First-principles data

- Be₂(BO₃)(OH)·H₂O (P1): HSE06 with spin-orbit coupling difference between the direct and fundamental band gaps (HSE06+SOC) 0.22 eV, SOC-induced band gap narrowing (HSE06) 0.00 eV
- CdSiP₂ chalcopyrite: HSE06 with spin-orbit coupling difference between the direct and fundamental band gaps (HSE06+SOC) 0.00 eV, SOC-induced band gap narrowing (HSE06) 0.00 eV